Computed values

## (0 1 0) alpha-PbO2-type magnesium fluoride surface, 5.6 Å slab
DFT-HSE06 results
CBM depth below vacuum: 1.8 eV

## Ag3InGa2Se6 (space group I-4), (110) surface, ending in Se over Ag3Ga3Se4, from the bulk band edges
DFT-HSE06 results
CBM depth below vacuum: 4.8 eV

## (0 0 1) K3La(AsO4)2 surface (space group P21, #4), outermost layer O (out of KAsO), subsurface KAs (out of KAsO) and O, from the bulk band edges
DFT-HSE06 results
CBM depth below vacuum: 2.1 eV

## (11-20) Pb3CdTe4 surface (space group R-3m, #166), 6.7 Å slab
DFT-HSE06 results
CBM depth below vacuum: 4.1 eV